Simulation summary

- GaAl2CrS6 (C2/c): r2SCAN calculated least direct gap 1.56 eV
- K6CdO4 (P6_3mc): r2SCAN calculated least direct gap 2.18 eV
- Ca7V3N9 (P2_1/m): HSE06 calculated least direct gap 1.23 eV, calculated band gap with spin-orbit coupling 1.23 eV
- AgCoS2 (P6_3/mmc): HSE06 calculated least direct gap 2.27 eV, calculated band gap with spin-orbit coupling 1.22 eV
- CrZr2V2O12 (Pbcn): HSE06 calculated least direct gap 3.56 eV
- CsKIn2Sb8 (Pmn2_1): HSE06 calculated least direct gap 0.75 eV
- KLiSnCl6 (P-31c): HSE06 calculated least direct gap 4.54 eV, calculated band gap with spin-orbit coupling 4.50 eV, calculated least direct gap with spin-orbit coupling 4.50 eV
- RuO2 (P42/mnm): HSEsol calculated least direct gap 0.40 eV
- KSb5S8 (Pc): HSE06, corrected for spin-orbit coupling calculated least direct gap 2.30 eV; vs experiment: optical gap 1.82 eV (crystalline)
- RaSc2F8 (C2/m): r2SCAN calculated least direct gap 6.10 eV, calculated band gap with spin-orbit coupling 6.09 eV
- KCuTe (P6_3/mmc): HSE06 calculated least direct gap 1.75 eV, calculated band gap with spin-orbit coupling 1.56 eV
- W2NCl8 (P-1): HSE06 calculated least direct gap 1.26 eV
- KMoH2Br8 (P-1): HSE06 calculated least direct gap 1.16 eV
- SrGeTeO6 (P312): HSE06 calculated least direct gap 5.32 eV
- Mg7Si4O14(OH)2 (C2): SCAN calculated least direct gap 5.37 eV
- CuNiGaF6 (P-31c): HSE06 calculated least direct gap 2.32 eV
- Ba3SrMo2O9 (P-3m1): r2SCAN+U calculated least direct gap 1.07 eV
- LaAsO4 (lanthanum arsenate) (P2_1/c): HSE06 calculated least direct gap 5.47 eV
- BaCaZr2O6 (Imm2): HSE06 calculated least direct gap 5.31 eV
- Li3DySb2 (P-3m1): HSE06 (remark: 4f levels left out) calculated least direct gap 1.36 eV
- BaSr2Bi2 (P-3m1): HSE06 calculated least direct gap 1.34 eV, calculated band gap with spin-orbit coupling 1.01 eV, calculated least direct gap with spin-orbit coupling 1.01 eV
- IrBrCl2 (Cm): HSE06 calculated least direct gap 3.19 eV, calculated band gap with spin-orbit coupling 3.00 eV, calculated least direct gap with spin-orbit coupling 3.11 eV
- Bi4ZnO9 (P2/c): HSE06 calculated least direct gap 2.38 eV, calculated band gap with spin-orbit coupling 2.36 eV, calculated least direct gap with spin-orbit coupling 2.36 eV
- La2MgTe4 (I-42d): HSE06 calculated least direct gap 1.57 eV, calculated band gap with spin-orbit coupling 1.28 eV, calculated least direct gap with spin-orbit coupling 1.28 eV
- Pb2SnGeTe4 (Imma): HSE06 calculated least direct gap 0.36 eV
- Ag2MgSiSe3S (Cm): HSE06 calculated least direct gap 1.98 eV, calculated band gap with spin-orbit coupling 1.90 eV
- K3Pm2YSe6 (C2/m): HSE06 (remark: 4f levels left out) calculated least direct gap 3.14 eV
- SmHoCl3 (C2/m): HSE06 (remark: 4f levels left out) calculated least direct gap 1.29 eV
- CaEuH2Cl2 (P4mm): r2SCAN calculated least direct gap 0.76 eV
- NaAgCaBr4 (Imma): HSE06 calculated least direct gap 4.32 eV, calculated band gap with spin-orbit coupling 4.25 eV
- KSb (P2_1/c): AM05 calculated least direct gap 0.71 eV; vs experiment: band gap 0.9 eV
- argyrodite Ag8GeS6: B3LYP (remark: it relaxed far from the starting structure) calculated least direct gap 1.84 eV; vs experiment: band gap 1.39 eV (single crystal, photocurrent quantum yield spectra)